DFT results

[r²SCAN+U] MnTi4(PO4)6 (space group R-3), at 300 K: lattice thermal conductivity κ_L in the a direction = 2.0 W m⁻¹ K⁻¹, b-axis lattice thermal conductivity = 2.0 W m⁻¹ K⁻¹, κ_L,c = 1.5 W m⁻¹ K⁻¹
[r²SCAN+rVV10] orthorhombic CdYCsTe3 (space group Cmcm), 300 K: lattice thermal conductivity κ_L in the a direction = 1.6 W m⁻¹ K⁻¹, b-axis lattice thermal conductivity = 0.53 W m⁻¹ K⁻¹, κ_L,c = 1.2 W m⁻¹ K⁻¹
[r²SCAN+rVV10] Ga2SbAs (space group I-42d), at 300 K: κ_ph = 22 W m⁻¹ K⁻¹, isotopically pure κ_ph = 22 W m⁻¹ K⁻¹, lattice thermal conductivity at a grain size of 100 nm = 8.6 W m⁻¹ K⁻¹, lattice thermal diffusivity α_L = 14 mm²/s, C_V per unit volume = 1.54 MJ/(m³ K), heat-capacity-weighted anharmonic linewidth-to-frequency ratio in percent = 0.50
[DFT (r2SCAN)] monoclinic NbNaS6 (space group Cc), 300 K: κ_ph = 1.0 W m⁻¹ K⁻¹, isotopically pure κ_ph = 1.0 W m⁻¹ K⁻¹, lattice thermal conductivity at a grain size of 100 nm = 0.86 W m⁻¹ K⁻¹, lattice thermal diffusivity α_L = 0.61 mm²/s, C_V per unit volume = 1.69 MJ/(m³ K), heat-capacity-weighted anharmonic linewidth-to-frequency ratio in percent = 3.6
[r²SCAN+U] triclinic barium nickel pyrophosphate (space group P-1), 600 K: κ_ph = 1.3 W m⁻¹ K⁻¹, isotopically pure κ_ph = 1.3 W m⁻¹ K⁻¹, lattice thermal conductivity at a grain size of 100 nm = 1.2 W m⁻¹ K⁻¹, lattice thermal diffusivity α_L = 0.49 mm²/s, C_V per unit volume = 2.77 MJ/(m³ K), heat-capacity-weighted anharmonic linewidth-to-frequency ratio in percent = 4.3
[DFT (r2SCAN)] SmTaO4 (space group P2/c), at 300 K: κ_ph = 7.4 W m⁻¹ K⁻¹, isotopically pure κ_ph = 7.5 W m⁻¹ K⁻¹, lattice thermal conductivity at a grain size of 100 nm = 4.9 W m⁻¹ K⁻¹, lattice thermal diffusivity α_L = 3.0 mm²/s, C_V per unit volume = 2.47 MJ/(m³ K), heat-capacity-weighted anharmonic linewidth-to-frequency ratio in percent = 1.8
[DFT (r2SCAN)] monoclinic Be2ZnSe3 (space group Cc), 600 K: lattice thermal conductivity κ_L in the a direction = 9.0 W m⁻¹ K⁻¹, b-axis lattice thermal conductivity = 7.9 W m⁻¹ K⁻¹, κ_L,c = 9.2 W m⁻¹ K⁻¹
[DFT (r2SCAN)] scheelite-type yttrium orthovanadate, 600 K: lattice thermal conductivity κ_L in the a direction = 4.1 W m⁻¹ K⁻¹, b-axis lattice thermal conductivity = 4.1 W m⁻¹ K⁻¹, κ_L,c = 3.4 W m⁻¹ K⁻¹
[DFT (r2SCAN)] α-lanthanum disulfide (space group P2_1/c), 600 K: κ_ph = 1.5 W m⁻¹ K⁻¹, isotopically pure κ_ph = 1.5 W m⁻¹ K⁻¹, lattice thermal conductivity at a grain size of 100 nm = 1.3 W m⁻¹ K⁻¹, lattice thermal diffusivity α_L = 0.87 mm²/s, C_V per unit volume = 1.74 MJ/(m³ K), heat-capacity-weighted anharmonic linewidth-to-frequency ratio in percent = 3.9
[DFT (r2SCAN)] trigonal ScY2N3 (space group P-3m1), 600 K: κ_ph = 5.7 W m⁻¹ K⁻¹, isotopically pure κ_ph = 5.7 W m⁻¹ K⁻¹, lattice thermal conductivity at a grain size of 100 nm = 4.8 W m⁻¹ K⁻¹, lattice thermal diffusivity α_L = 2.0 mm²/s, C_V per unit volume = 2.89 MJ/(m³ K), heat-capacity-weighted anharmonic linewidth-to-frequency ratio in percent = 5.0
[r²SCAN+U] monoclinic manganic phosphate (space group C2/c), 600 K: lattice thermal conductivity κ_L in the a direction = 5.1 W m⁻¹ K⁻¹, b-axis lattice thermal conductivity = 5.0 W m⁻¹ K⁻¹, κ_L,c = 3.4 W m⁻¹ K⁻¹
[r²SCAN+rVV10] orthorhombic BaCsPS4 (space group Pnma), 300 K: lattice thermal conductivity κ_L in the a direction = 0.48 W m⁻¹ K⁻¹, b-axis lattice thermal conductivity = 0.70 W m⁻¹ K⁻¹, κ_L,c = 0.54 W m⁻¹ K⁻¹
[r²SCAN+rVV10] monoclinic YSb3S6 (space group P2_1/m), 300 K: lattice thermal conductivity κ_L in the a direction = 0.97 W m⁻¹ K⁻¹, b-axis lattice thermal conductivity = 3.1 W m⁻¹ K⁻¹, κ_L,c = 0.85 W m⁻¹ K⁻¹
[DFT (r2SCAN)] Sn3GeO8 (space group Immm), at 300 K: lattice thermal conductivity κ_L in the a direction = 34 W m⁻¹ K⁻¹, b-axis lattice thermal conductivity = 22 W m⁻¹ K⁻¹, κ_L,c = 23 W m⁻¹ K⁻¹
[r²SCAN+rVV10] monoclinic HfSrTe3 (space group C2/m), 300 K: lattice thermal conductivity κ_L in the a direction = 2.2 W m⁻¹ K⁻¹, b-axis lattice thermal conductivity = 1.9 W m⁻¹ K⁻¹, κ_L,c = 1.3 W m⁻¹ K⁻¹
[DFT (r2SCAN)] rhombohedral GaInO3 (space group R-3), 600 K: lattice thermal conductivity κ_L in the a direction = 5.2 W m⁻¹ K⁻¹, b-axis lattice thermal conductivity = 5.2 W m⁻¹ K⁻¹, κ_L,c = 5.7 W m⁻¹ K⁻¹
[r²SCAN+U] orthorhombic terbium cobaltite (space group Pnma), 300 K: lattice thermal conductivity κ_L in the a direction = 9.5 W m⁻¹ K⁻¹, b-axis lattice thermal conductivity = 10 W m⁻¹ K⁻¹, κ_L,c = 10 W m⁻¹ K⁻¹
[DFT (r2SCAN)] zinc-blende gallium(III) arsenide (space group F-43m), 600 K: κ_ph = 19 W m⁻¹ K⁻¹, isotopically pure κ_ph = 20 W m⁻¹ K⁻¹, lattice thermal conductivity at a grain size of 100 nm = 10 W m⁻¹ K⁻¹, lattice thermal diffusivity α_L = 11 mm²/s, C_V per unit volume = 1.79 MJ/(m³ K), heat-capacity-weighted anharmonic linewidth-to-frequency ratio in percent = 1.1
[r²SCAN+rVV10] monoclinic LaKSiS4 (space group P2_1), 300 K: κ_ph = 0.77 W m⁻¹ K⁻¹, isotopically pure κ_ph = 0.79 W m⁻¹ K⁻¹, lattice thermal conductivity at a grain size of 100 nm = 0.66 W m⁻¹ K⁻¹, lattice thermal diffusivity α_L = 0.53 mm²/s, C_V per unit volume = 1.45 MJ/(m³ K), heat-capacity-weighted anharmonic linewidth-to-frequency ratio in percent = 3.9
[r²SCAN+rVV10] patrónite (vanadium tetrasulfide), 600 K: lattice thermal conductivity κ_L in the a direction = 6.5 W m⁻¹ K⁻¹, b-axis lattice thermal conductivity = 0.58 W m⁻¹ K⁻¹, κ_L,c = 0.91 W m⁻¹ K⁻¹
[DFT (r2SCAN)] BaPtV2O8 (space group P-3), at 600 K: κ_ph = 1.4 W m⁻¹ K⁻¹, isotopically pure κ_ph = 1.4 W m⁻¹ K⁻¹, lattice thermal conductivity at a grain size of 100 nm = 1.3 W m⁻¹ K⁻¹, lattice thermal diffusivity α_L = 0.55 mm²/s, C_V per unit volume = 2.60 MJ/(m³ K), heat-capacity-weighted anharmonic linewidth-to-frequency ratio in percent = 5.8
[r²SCAN+U] monoclinic MoNbCa2O6 (space group P2_1/c), 600 K: lattice thermal conductivity κ_L in the a direction = 3.2 W m⁻¹ K⁻¹, b-axis lattice thermal conductivity = 3.1 W m⁻¹ K⁻¹, κ_L,c = 3.2 W m⁻¹ K⁻¹
[DFT (r2SCAN)] orthorhombic Y3O8Se2Cl (space group Pnma), 300 K: lattice thermal conductivity κ_L in the a direction = 1.8 W m⁻¹ K⁻¹, b-axis lattice thermal conductivity = 1.5 W m⁻¹ K⁻¹, κ_L,c = 1.7 W m⁻¹ K⁻¹
[r²SCAN+U] monoclinic VYF5 (space group C2/c), 300 K: κ_ph = 3.8 W m⁻¹ K⁻¹, isotopically pure κ_ph = 3.8 W m⁻¹ K⁻¹, lattice thermal conductivity at a grain size of 100 nm = 3.1 W m⁻¹ K⁻¹, lattice thermal diffusivity α_L = 1.6 mm²/s, C_V per unit volume = 2.35 MJ/(m³ K), heat-capacity-weighted anharmonic linewidth-to-frequency ratio in percent = 4.3
[DFT (r2SCAN)] monoclinic SrMg3P4O14 (space group P2_1/c), 300 K: lattice thermal conductivity κ_L in the a direction = 3.5 W m⁻¹ K⁻¹, b-axis lattice thermal conductivity = 3.1 W m⁻¹ K⁻¹, κ_L,c = 3.8 W m⁻¹ K⁻¹
[DFT (r2SCAN)] CaAu2F8 (space group I422), at 600 K: lattice thermal conductivity κ_L in the a direction = 1.1 W m⁻¹ K⁻¹, b-axis lattice thermal conductivity = 1.1 W m⁻¹ K⁻¹, κ_L,c = 1.6 W m⁻¹ K⁻¹
[r²SCAN+rVV10] tetragonal In2TeSe4 (space group I4/m), 300 K: κ_ph = 3.3 W m⁻¹ K⁻¹, isotopically pure κ_ph = 3.3 W m⁻¹ K⁻¹, lattice thermal conductivity at a grain size of 100 nm = 2.1 W m⁻¹ K⁻¹, lattice thermal diffusivity α_L = 2.3 mm²/s, C_V per unit volume = 1.40 MJ/(m³ K), heat-capacity-weighted anharmonic linewidth-to-frequency ratio in percent = 1.9
[DFT (r2SCAN)] tetragonal Sn2RuNiNb2 (space group I-42d), 600 K: lattice thermal conductivity κ_L in the a direction = 6.7 W m⁻¹ K⁻¹, b-axis lattice thermal conductivity = 6.7 W m⁻¹ K⁻¹, κ_L,c = 6.1 W m⁻¹ K⁻¹
[r²SCAN+rVV10] rhombohedral CdHgTeSe (space group R3m), 300 K: κ_ph = 0.91 W m⁻¹ K⁻¹, isotopically pure κ_ph = 0.91 W m⁻¹ K⁻¹, lattice thermal conductivity at a grain size of 100 nm = 0.72 W m⁻¹ K⁻¹, lattice thermal diffusivity α_L = 0.71 mm²/s, C_V per unit volume = 1.28 MJ/(m³ K), heat-capacity-weighted anharmonic linewidth-to-frequency ratio in percent = 7.3
[r²SCAN+rVV10] monoclinic SnPtSe4 (space group C2/m), 600 K: κ_ph = 7.7 W m⁻¹ K⁻¹, isotopically pure κ_ph = 7.8 W m⁻¹ K⁻¹, lattice thermal conductivity at a grain size of 100 nm = 4.9 W m⁻¹ K⁻¹, lattice thermal diffusivity α_L = 4.5 mm²/s, C_V per unit volume = 1.72 MJ/(m³ K), heat-capacity-weighted anharmonic linewidth-to-frequency ratio in percent = 1.4
[DFT (r2SCAN)] hexagonal gadolinium indate (space group P6_3cm), 300 K: κ_ph = 12 W m⁻¹ K⁻¹, isotopically pure κ_ph = 12 W m⁻¹ K⁻¹, lattice thermal conductivity at a grain size of 100 nm = 5.6 W m⁻¹ K⁻¹, lattice thermal diffusivity α_L = 5.2 mm²/s, C_V per unit volume = 2.35 MJ/(m³ K), heat-capacity-weighted anharmonic linewidth-to-frequency ratio in percent = 1.9
[r²SCAN+U] monoclinic TiMnSm2O6 (space group P2_1/c), 600 K: lattice thermal conductivity κ_L in the a direction = 2.2 W m⁻¹ K⁻¹, b-axis lattice thermal conductivity = 2.1 W m⁻¹ K⁻¹, κ_L,c = 2.1 W m⁻¹ K⁻¹